compound & space group & theory & result \\
\hline
monoclinic Cu$_{2}$HgSnSeTe$_{3}$ & No. 8 & r2SCAN meta-GGA & cell volume V (16 atoms) 461.3 Å³ \\
rhombohedral InGeSe & No. 166 & r2SCAN+rVV10 & conventional cell volume (hexagonal axes) 490.9 Å³; number of formula units Z 6 \\